DFT results

| compound | symmetry | theory | remark | E_form [eV atom⁻¹] | lab value |
|---|---|---|---|---|---|
| KAlO₂ | Pna2₁, no. 33 | r2SCAN+D3(BJ) | doubtful: it includes the strain energy of another functional's geometry | -2.89 | KAlO2 (Pbca): formation enthalpy -1141 kJ/mol, or -2.956 eV/atom (298 K) |
| CsLiPtCl₆ | P312, no. 149 | r2SCAN+rVV10 | - | -1.40 | - |